DFT results

tetragonal YCo$_{2}$B$_{2}$ (space group I4/mmm) by DFT-r2SCAN => isochoric heat capacity (50 K) 11.5 J/(mol K), isochoric heat capacity (100 K) 39.0 J/(mol K), isochoric heat capacity (200 K) 76.5 J/(mol K), isochoric heat capacity (298 K) 96.5 J/(mol K), isochoric heat capacity (600 K) 116.0 J/(mol K), isochoric heat capacity (1000 K) 121.5 J/(mol K)
rhombohedral V$_{2}$WMo$_{2}$ (space group R-3m) by PBEsol+DMFT => electronic heat capacity coefficient γ 7.695 mJ/(mol K²)
tetragonal YPt$_{3}$Sb (space group I4mm) by DFT-r2SCAN => energy above hull 131 meV/atom, cohesive energy 5.58 eV/atom, states at Fermi level 0.40 per eV per atom, unenhanced Sommerfeld coefficient 4.75 mJ/(mol K²), density 13.1 g/cm³, formation energy with spin-orbit coupling -0.806 eV/atom
monoclinic NiCo$_{5}$Se$_{12}$ (space group C2/m) by r²SCAN+rVV10 => energy above hull 54 meV/atom, cohesive energy 3.77 eV/atom, states at Fermi level 0.50 per eV per atom, unenhanced Sommerfeld coefficient 21.1 mJ/(mol K²), density 6.58 g/cm³
hexagonal HfCoAl (space group P-62m) by DFT-r2SCAN => energy above hull 11 meV/atom, cohesive energy 5.41 eV/atom, states at Fermi level 0.58 per eV per atom, unenhanced Sommerfeld coefficient 4.08 mJ/(mol K²), density 9.55 g/cm³, formation energy with spin-orbit coupling -0.521 eV/atom
monoclinic CuAsSe$_{4}$ (space group C2/m) by PBEsol+DMFT => electronic heat capacity coefficient γ 6.972 mJ/(mol K²)
monoclinic Sc$_{5}$HfN$_{5}$ (space group C2/m), element: N by a learned potential, harmonic, at constant volume, without any electrons' part, on a structure that the potential relaxed and DFT didn't => harmonic heat capacity at 298 K by a learned potential 210 J/(mol K)
CrIr (space group P4/mmm), (101) surface, 4.3 Å film by PBEsol+DMFT => electronic heat capacity coefficient γ 5.416 mJ/(mol K²)
trigonal Ta$_{3}$Au$_{2}$C$_{2}$ (space group P-3m1) by r²SCAN, harmonic, at constant volume => harmonic heat capacity at 298 K by r2SCAN 145.6 J/(mol K)
orthorhombic La$_{4}$Y$_{3}$ (space group Immm) by DFT-r2SCAN => energy above hull 32 meV/atom, cohesive energy 3.98 eV/atom, states at Fermi level 1.12 per eV per atom, unenhanced Sommerfeld coefficient 18.55 mJ/(mol K²), density 5.34 g/cm³
Cu2ZnVS4 (space group I-4) by PBEsol+DMFT => electronic heat capacity coefficient γ 34.216 mJ/(mol K²)
monoclinic La$_{5}$Pd$_{2}$Ge$_{5}$ (space group C2/m) by DFT-r2SCAN => energy above hull 83 meV/atom, cohesive energy 4.85 eV/atom, states at Fermi level 0.51 per eV per atom, unenhanced Sommerfeld coefficient 14.5 mJ/(mol K²), density 6.93 g/cm³